crystal  symmetry  method  Ag–Ag nearest-neighbor distance [Å]  d<sub>NN</sub>(Sr–Ag) [Å]
Ag<sub>7</sub>Sr<sub>2</sub>  R-3m, rhombohedral  DFT-r2SCAN  2.83  3.31